Calculated properties

Task: estimate the DFT-PBEsol result for Co2Si (Pnma).
Answer: unit cell volume 123.0 Å³ and number of formula units Z 4

Task: estimate the vdW-DF-cx result for Ba2Sn3O8 (C2/m).
Answer: unit cell volume 420.6 Å³ and number of formula units Z 2